According to r²SCAN, HfRhPdCu (space group Pmmm) has an electronic density of states at the Fermi level N(E$_{F}$) of 0.17 per eV per atom.